Computed values

compound, space group, theory, remark, result
Cd5ZnSe3Te2S, Pm, Stillinger-Weber (force field), -, unit-cell volume (12 atoms) 339.1 Å³
NiSeO3, Pnma, HSE, not the ground state, unit-cell volume 220.4 Å³; number of atoms in the cell 20
Bi2Au, Pa-3, r²SCAN, -, unit-cell volume 339.5 Å³; number of atoms in the cell 12
InTaScAs, Pmmn, r²SCAN, -, unit-cell volume (8 atoms) 167.7 Å³
CrK2F5, C2/m, PBE+U, -, unit-cell volume (32 atoms) 508.2 Å³
Zr2N, P-31m, r²SCAN, -, unit-cell volume (9 atoms) 144.1 Å³
Heusler Pd2MgSb, -, GGA-PBEsol, -, unit-cell volume 269.0 Å³; number of formula units Z 4
ZnLuGe, P63/mmc, GGA-PBEsol, -, unit-cell volume (6 atoms) 109.5 Å³; volume per atom 18.24 Å³
ErSmO3, Pnma, r²SCAN, -, unit-cell volume (20 atoms) 283.6 Å³
Pd3K2Se4, Fmmm, r²SCAN+D3(BJ), -, unit-cell volume 892.4 Å³; number of formula units Z 4
Ti2Ba3O7, Fmm2, SevenNet-0 (machine-learned potential), -, unit-cell volume 718.5 Å³; number of atoms in the cell 48; volume per atom 14.97 Å³
orthorhombic MgLiN, -, MACE-MPA-0 (machine-learned potential), -, unit-cell volume (Z = 4) 127.5 Å³; volume per atom 10.62 Å³
HgPtF6, R-3, SevenNet-0 (machine-learned potential), -, unit-cell volume (hexagonal axes) 360.6 Å³; number of atoms in the cell 24; volume per atom 15.02 Å³
LiI, P-3m1, rVV10, -, unit-cell volume 127.7 Å³; number of formula units Z 2
Pd3MnZr4, P4/mmm, PET-OMat-S (machine-learned potential), -, unit-cell volume (Z = 1) 144.4 Å³
AlTa2B, P63/mmc, N12, -, unit-cell volume 119.2 Å³; number of formula units Z 2
Cu12Ga3Al, Im-3m, r²SCAN, -, unit-cell volume 387.8 Å³; number of atoms in the cell 32; volume per atom 12.12 Å³
YCaSe2, P4/mmm, GGA-PBEsol, -, unit-cell volume (Z = 1) 95.13 Å³; volume per atom 23.78 Å³
Bi6Pd5, Immm, r²SCAN, -, unit-cell volume (22 atoms) 503.1 Å³
Nb3Si2, P4/mbm, PET-OMat-S (machine-learned potential), -, unit-cell volume 160.9 Å³; number of formula units Z 2; volume per atom 16.09 Å³
RbScO2, R-3m, GGA-PBEsol, -, "unit-cell volume (hexagonal axes, 12 atoms) 173.2 Å³; volume per atom 14.43 Å³"
Au2CaBa3O4Cl2, Pm, SevenNet-0 (machine-learned potential), -, unit-cell volume 301.0 Å³; number of atoms in the cell 12; volume per atom 25.08 Å³
HfSiO4, I41/amd, GGA-PBEsol, -, unit-cell volume (24 atoms) 258.5 Å³
InYTe3, Cmc21, rev-vdW-DF2, -, unit-cell volume (20 atoms) 717.8 Å³; volume per atom 35.89 Å³